Simulation summary

Compound & Symmetry & Case & Theory & Remark & Result & experimental value \\
\hline
ordered Hg$_{0.5}$Zn$_{0.5}$S & Pmn2$_1$ & electron transport & r2SCAN + SOC & - & Seebeck coefficient at 900 K and a carrier concentration of 1e+18 cm⁻³ -370 uV/K; Seebeck coefficient at 900 K and a carrier concentration of 1e+19 cm⁻³ -194 uV/K; Seebeck coefficient at 900 K and a carrier concentration of 1e+20 cm⁻³ -72 uV/K & - \\
Nb$_2$W$_3$Mo$_6$ & C2/m & - & r²SCAN & - & abs. cross section per particle volume (small sphere in water, 400–700 nm) 10 μm²/μm³; abs. cross section per particle volume (small sphere in water, 700–1350 nm) 3.8 μm²/μm³ & - \\
glassy silver-germanium-tellurium-selenium (17 at.% Ag, 47 at.% Ge, 31 at.% Te and 5 at.% Se) & - & - & r2SCAN+rVV10 & a learned potential made the glass; this method failed its lab check; its conductivities tend to be low & κ at 300 K in the Allen-Feldman model 0.198 W/m·K; thermal diffusivity at 300 K 0.130 mm²/s & - \\
CaMgAu6 & Pmm2 & - & r²SCAN & - & ε$_2$^inter(3 eV) 5.2; ε$_2$^inter(5 eV) 4.9 & - \\
α-UOF$_4$ & - & - & r2SCAN shifted to the HSE06 gap + SOC & - & refractive index in the long-wavelength limit 1.65; clamped-ion dielectric permittivity ε(∞) 2.73; 589 nm refractive index 1.68; Δn (long-wavelength limit) 0.044; Δn at 589 nm 0.045; Abbe's number 35 & - \\
HoAgSe$_2$ & P2$_1$2$_1$2$_1$ & - & r²SCAN & - & longitudinal piezoelectric e constant maximised over direction 0.05 C m⁻²; piezoelectric coefficient d$_{33}$ maximized over crystal orientation 1.1 pC/N; largest piezoelectric shear constant d 5.2 pC/N; magnitude of the hydrostatic piezoelectric strain constant 0.0 pC/N; longitudinal piezoelectric g constant maximised over direction 7.4 mV m/N; square of the maximum thickness-mode electromechanical coupling factor 0.0 % & - \\
KSn2 & P63/mmc & - & r²SCAN & - & shortest Sn–Sn distance 3.18 angstrom; minimum K–Sn interatomic distance 3.75 angstrom & - \\
Sr$_2$Pd$_3$Sb$_4$ & P$\bar{4}$m2 & - & PBEsol+DMFT & - & largest persistent d-electron local moment in the paramagnet 0.019 μB; highest instantaneous on-site magnetic moment of the d electrons 0.661 μB; quasi-particle mass in units of the bare band mass 1.011 & - \\
Hf3TiP4 & P-6m2 & P-6m2 order with 50% unlike pairs & PBEsol & - & near-Fermi-level density of states (DOS, window half-width ≈ 0.4 eV) 0.301 states/eV per atom; relative energy vs. P3m1 ordering -0.130 meV/atom & - \\
CaAu$_3$Bi & Cmcm & - & r²SCAN & - & gold 5d occupation number per atom 9.8; Au 5d-band center vs. E$_F$ (occupied states) -4.44 eV; bismuth 6s occupation number per atom 1.9; Bi 6s-band center vs. E$_F$ (occupied states) -11.04 eV; bismuth 6p occupation number per atom 3.3; Bi 6p-band center vs. E$_F$ (occupied states) -3.43 eV & - \\
Zr$_2$Pd$_2$GaSb & I$\bar{4}$2d & - & r²SCAN & - & mean on-site force constant Φ$_{ii}$ of Zr 169 N/m; mean on-site force constant Φ$_{ii}$ of Pd 155 N/m; mean on-site force constant Φ$_{ii}$ of Ga 103 N/m; mean on-site force constant Φ$_{ii}$ of Sb 162 N/m & - \\
Cd$_2$Al$_2$Se$_3$Te$_2$ & P$\bar{3}$m1 & lattice parameters set to Mg$_2$Al$_2$Se$_3$Te$_2$ values & PET-OMAD-S+D3(BJ) (machine-learned potential) & - & minimum optical phonon frequency ω$_{min}$ at the Γ point (imaginary modes negative) 25.16 1/cm & - \\
Ce$_2$TeF$_4$ & R$\bar{3}$m & - & HSE06 & - & calculated E$_g$ 2.85 eV & - \\
Na$_2$CaHgSb$_2$ & Pmc2$_1$ & - & r2SCAN+rVV10 & - & elastic tensor component C$_{11}$ 73.5 GPa; elastic tensor component C$_{12}$ 22.9 GPa; elastic tensor component C$_{13}$ 18.6 GPa; elastic tensor component C$_{22}$ 61.4 GPa; elastic tensor component C$_{23}$ 19.1 GPa; elastic tensor component C$_{33}$ 60.2 GPa & - \\
RbK5Te3 & C2/c & - & r2SCAN+rVV10 & - & rubidium 4p occupation number per atom 6.0; normalized first moment of the occupied Rb 4p projected density of states about the VBM -10.67 eV; potassium 3p occupation number per atom 6.0; normalized first moment of the occupied K 3p projected density of states about the VBM -13.48 eV; tellurium 5s occupation number per atom 1.8; normalized first moment of the occupied Te 5s projected density of states about the VBM -8.67 eV & - \\
Fm-3m Ag(110) on C2/c LiTa3O8(110) & - & - & r2SCAN+rVV10 with HSE06 band edges & this method failed a lab check: a barrier's change between two metals on one substrate & E$_c$ − E$_F$ at the interface 0.20 eV; E$_F$ − E$_v$ at the interface 4.71 eV & - \\
Na2PdF4 & P21/c & (100) surface, ending in Na over 2 F & r²SCAN & - & surface energy 0.35 J/m2 & - \\
infinite-layer LaNiO$_2$ & - & -2.4% (001) biaxial strain, out-of-plane dimension fixed & PBEsol+DMFT & - & largest persistent d-electron local moment in the paramagnet 0.655 μB; highest instantaneous on-site magnetic moment of the d electrons 1.080 μB; quasi-particle mass in units of the bare band mass 6.394 & - \\
CdBeS$_2$ & Pmc2$_1$ & 600 K & r²SCAN & - & size of cubic forces relative to harmonic forces in per cent for classical thermal motion 27; percentage of the inverse lifetime of heat-carrying phonons due to four-phonon collisions 17; off-diagonal contribution to lattice thermal conductivity in percent 3 & - \\
PdCuSbO & P4/nmm & - & WC & doubtful: it includes the strain energy of another functional's geometry & formation energy -0.30 eV/atom & - \\
InTi$_4$S$_8$ & F$\bar{4}$3m & - & r²SCAN & - & bulk modulus divided by modulus of rigidity 2.06; longitudinal wave velocity 5.55 km s⁻¹; sound velocity v$_T$ (shear mode) 3.02 km s⁻¹; mean acoustic wave velocity 3.37 km s⁻¹; Debye temperature 367 K; lower limit of lattice thermal conductivity 0.87 W/m·K & - \\
SrLaCuS$_3$ & Pnma & 600 K & r²SCAN & - & cutoff frequency for 50% of the phonon heat transport 46 1/cm; cutoff frequency for 90% of the phonon heat transport 95 1/cm & - \\
K2UCl5 & Pnma & - & r2SCAN+U & - & CBM effective mass 17.00 m0 & - \\
Ca3Ag2Au4 & C2/m & - & r²SCAN & - & abs. cross section per particle volume (small sphere in water, 400–700 nm) 31 μm²/μm³; abs. cross section per particle volume (small sphere in water, 700–1350 nm) 8.9 μm²/μm³ & - \\
TiRhCoTl & F-43m & - & PBEsol & - & bulk modulus B 180 GPa & - \\
Y$_2$IrPtSi$_4$ & Amm2 & Ir 4f XPS peak, reference: iridium, in space group 225 & r²SCAN & - & core-electron binding energy (CEBE) measured from the Fermi level 60.35 eV; core-electron binding energy shift (ΔCEBE) -0.45 eV; initial-state CLS -0.91 eV; screening correction to the initial-state core-level shift 0.46 eV & - \\
LaMnO$_3$ & Pm$\bar{3}$m & - & r2SCAN+U & - & magnetization 0.78 T; spin polarization P at the Fermi energy 100 % & - \\
ordered GaSb$_{0.25}$As$_{0.75}$ & P$\bar{4}$3m & - & HSE06 & - & calculated E$_g$ 0.83 eV & GaSb0.25As0.75 (alloy, F-43m): band gap 1.08 eV (film, 300 K, photoemission) \\
TiNi$_2$Ga/Si (001) metal-semiconductor junction & - & - & r2SCAN with HSE06 band edges & this method failed its lab check & E$_c$ − E$_F$ at the interface 0.38 eV; E$_F$ − E$_v$ at the interface 0.74 eV & - \\
TlPF$_4$ & C2 & - & HSE06+BSE & - & binding energy of the first direct exciton 1.241 eV; first bright exciton energy E$_X$ 4.071 eV; refractive index at λ = 589 nm from the Bethe–Salpeter equation 1.861 & - \\
PrAl3(BO3)4 & C2/c & - & r²SCAN & - & root-mean-square displacement of Pr along one axis at 0 K 0.033 angstrom; root-mean-square displacement of Al along one axis at 0 K 0.043 angstrom; root-mean-square displacement of B along one axis at 0 K 0.049 angstrom; root-mean-square displacement of O along one axis at 0 K 0.052 angstrom & - \\
GdScO2 & R-3m & - & LDA+U+SOC & - & max. atomic spin moment m$_s$ 6.814 μB; maximum absolute site-resolved orbital moment m$_{orb}$ 0.015 μB & - \\